Crystal & Space group & Functional & Result \\
\hline
C16H8F4I2N4 & P-1 & r²SCAN+rVV10 & I-site V$_{zz}$ 133 ×10²¹ V/m²; η$_Q$(I) 0.07; magnitude of the I quadrupole coupling constant 2205 MHz; I NQR frequency ν$_{NQR}$ (highest line) 661 MHz \\
Sc3NiGa3Sn2 & P-62m & r2SCAN & Sn-site V$_{zz}$ -13.9 ×10²¹ V/m²; η$_Q$(Sn) 0.00 \\
orthorhombic SnPt$_3$Y$_4$ & Pmm2, orthorhombic & r2SCAN & Sn-site V$_{zz}$ 3.86 ×10²¹ V/m²; η$_Q$(Sn) 0.65 \\
Ba3Mg2Ag4Zn2 & P-3m1 & r2SCAN & Zn-site V$_{zz}$ 6.58 ×10²¹ V/m²; η$_Q$(Zn) 0.00; magnitude of the Zn quadrupole coupling constant 19.4 MHz; Zn NQR frequency ν$_{NQR}$ (highest line) 5.82 MHz \\
monoclinic C$_9$H$_{25}$IN$_3$NaO & C2/m, monoclinic & r²SCAN+rVV10 & Na-site V$_{zz}$ 1.09 ×10²¹ V/m²; η$_Q$(Na) 0.53; magnitude of the Na quadrupole coupling constant 2.75 MHz; Na NQR frequency ν$_{NQR}$ (highest line) 1.44 MHz; O-site V$_{zz}$ -13.6 ×10²¹ V/m²; η$_Q$(O) 0.81 \\
tetragonal Al$_5$ZnFe$_{10}$ & I422, tetragonal & r2SCAN & Zn-site V$_{zz}$ -1.91 ×10²¹ V/m²; η$_Q$(Zn) 0.08; magnitude of the Zn quadrupole coupling constant 5.63 MHz; Zn NQR frequency ν$_{NQR}$ (highest line) 1.69 MHz \\
monoclinic Be$_3$As$_2$O$_8$ & C2/c, monoclinic & r2SCAN & As-site V$_{zz}$ 6.51 ×10²¹ V/m²; η$_Q$(As) 0.40; magnitude of the As quadrupole coupling constant 48.9 MHz; As NQR frequency ν$_{NQR}$ (highest line) 25.1 MHz \\
orthorhombic Ga$_9$Ni$_2$Mg$_3$ & Immm, orthorhombic & r2SCAN & Ni-site V$_{zz}$ 0.92 ×10²¹ V/m²; η$_Q$(Ni) 0.10; magnitude of the Ni quadrupole coupling constant 3.61 MHz; Ni NQR frequency ν$_{NQR}$ (highest line) 1.81 MHz \\
tetragonal ZnNi$_{14}$W & P4/mmm, tetragonal & r2SCAN & W-site V$_{zz}$ -4.86 ×10²¹ V/m²; η$_Q$(W) 0.00; Zn-site V$_{zz}$ -0.17 ×10²¹ V/m²; η$_Q$(Zn) 0.00; magnitude of the Zn quadrupole coupling constant 0.493 MHz; Zn NQR frequency ν$_{NQR}$ (highest line) 0.148 MHz \\
LaMnCuP2 & I-4m2 & r2SCAN & P-site V$_{zz}$ -1.97 ×10²¹ V/m²; η$_Q$(P) 0.18 \\
Rb2LaCeO4 & P2/m & r²SCAN+U & La-site V$_{zz}$ 20.0 ×10²¹ V/m²; η$_Q$(La) 0.06; magnitude of the La quadrupole coupling constant 99.4 MHz; La NQR frequency ν$_{NQR}$ (highest line) 21.3 MHz \\
tetragonal Al$_2$PtAcGe & I4mm, tetragonal & r2SCAN & Ac-site V$_{zz}$ 11.6 ×10²¹ V/m²; η$_Q$(Ac) 0.00; Al-site V$_{zz}$ 3.54 ×10²¹ V/m²; η$_Q$(Al) 0.51; magnitude of the Al quadrupole coupling constant 12.6 MHz; Al NQR frequency ν$_{NQR}$ (highest line) 3.60 MHz \\
orthorhombic ZnPd$_2$CaSr & Imm2, orthorhombic & r2SCAN & Sr-site V$_{zz}$ -4.64 ×10²¹ V/m²; η$_Q$(Sr) 0.90; magnitude of the Sr quadrupole coupling constant 34.2 MHz; Sr NQR frequency ν$_{NQR}$ (highest line) 5.31 MHz; Ca-site V$_{zz}$ 2.19 ×10²¹ V/m²; η$_Q$(Ca) 0.86 \\
tetragonal Ag$_4$MgSr$_2$Ge$_3$ & P-4m2, tetragonal & r2SCAN & Sr-site V$_{zz}$ 2.65 ×10²¹ V/m²; η$_Q$(Sr) 0.27; magnitude of the Sr quadrupole coupling constant 19.5 MHz; Sr NQR frequency ν$_{NQR}$ (highest line) 3.24 MHz; Mg-site V$_{zz}$ 0.59 ×10²¹ V/m²; η$_Q$(Mg) 0.00 \\
tetragonal In$_4$Rh$_5$Hf & P4/mmm, tetragonal & r2SCAN & Hf-site V$_{zz}$ 7.95 ×10²¹ V/m²; η$_Q$(Hf) 0.00; magnitude of the Hf quadrupole coupling constant 648 MHz; Hf NQR frequency ν$_{NQR}$ (highest line) 139 MHz \\
rhombohedral Al$_4$GaPd$_2$ & R-3m, rhombohedral & r2SCAN & Pd-site V$_{zz}$ -5.64 ×10²¹ V/m²; η$_Q$(Pd) 0.00; magnitude of the Pd quadrupole coupling constant 90.0 MHz; Pd NQR frequency ν$_{NQR}$ (highest line) 27.0 MHz; Ga-site V$_{zz}$ -11.2 ×10²¹ V/m²; η$_Q$(Ga) 0.00 \\
orthorhombic AlTi$_4$ & Imma, orthorhombic & r2SCAN & Al-site V$_{zz}$ -0.24 ×10²¹ V/m²; η$_Q$(Al) 0.27; magnitude of the Al quadrupole coupling constant 0.849 MHz; Al NQR frequency ν$_{NQR}$ (highest line) 0.251 MHz \\
monoclinic C6H10EuN3O11P2 & No. 15 & r²SCAN+rVV10 & P-site V$_{zz}$ 3.90 ×10²¹ V/m²; η$_Q$(P) 0.24 \\
CaRhZn & Imma & r2SCAN & Ca-site V$_{zz}$ -0.72 ×10²¹ V/m²; η$_Q$(Ca) 0.21; magnitude of the Ca quadrupole coupling constant 0.708 MHz; Ca NQR frequency ν$_{NQR}$ (highest line) 0.151 MHz; Rh-site V$_{zz}$ -11.6 ×10²¹ V/m²; η$_Q$(Rh) 0.14 \\
monoclinic YLa$_2$CaSb$_4$ & P2/m, monoclinic & r²SCAN+rVV10 & Ca-site V$_{zz}$ -0.06 ×10²¹ V/m²; η$_Q$(Ca) 0.77; magnitude of the Ca quadrupole coupling constant 0.061 MHz; Ca NQR frequency ν$_{NQR}$ (highest line) 0.012 MHz; Y-site V$_{zz}$ -0.40 ×10²¹ V/m²; η$_Q$(Y) 0.36 \\
monoclinic BiHgSb & P2$_1$/m, monoclinic & r²SCAN+rVV10 & Bi-site V$_{zz}$ 10.8 ×10²¹ V/m²; η$_Q$(Bi) 0.13; magnitude of the Bi quadrupole coupling constant 110 MHz; Bi NQR frequency ν$_{NQR}$ (highest line) 18.3 MHz; Sb-site V$_{zz}$ -5.66 ×10²¹ V/m²; η$_Q$(Sb) 0.76 \\
triclinic C$_{20}$H$_{13}$ClS & P-1, triclinic & r²SCAN+rVV10 & S-site V$_{zz}$ -24.5 ×10²¹ V/m²; η$_Q$(S) 0.74; magnitude of the S quadrupole coupling constant 41.2 MHz; S NQR frequency ν$_{NQR}$ (highest line) 22.4 MHz; Cl-site V$_{zz}$ 34.8 ×10²¹ V/m²; η$_Q$(Cl) 0.12 \\
cubic PuYRb$_2$O$_6$ & Fm-3m, cubic & r²SCAN+U & Rb-site V$_{zz}$ 0.00 ×10²¹ V/m²; Y-site V$_{zz}$ 0.00 ×10²¹ V/m²; Pu-site V$_{zz}$ 0.00 ×10²¹ V/m²; O-site V$_{zz}$ 5.23 ×10²¹ V/m²; η$_Q$(O) 0.00; magnitude of the O quadrupole coupling constant 3.24 MHz \\
triclinic SrSi$_7$P$_{10}$ & P1, triclinic & r2SCAN & Sr-site V$_{zz}$ -2.71 ×10²¹ V/m²; η$_Q$(Sr) 0.70; magnitude of the Sr quadrupole coupling constant 20.0 MHz; Sr NQR frequency ν$_{NQR}$ (highest line) 3.19 MHz \\